## Cs2TaOBrCl4 (space group I4mm)
GGA-PBEsol results
formation energy: -1.9 eV per atom